Calculated properties

- Ga5As3Sb2 [R3m]: DFT (r2SCAN) unit cell volume (hexagonal axes) 755.2 Å³, number of formula units Z 3, volume per atom 25.17 Å³
- AlAs: AM05 unit cell volume (Z = 4) 186.4 Å³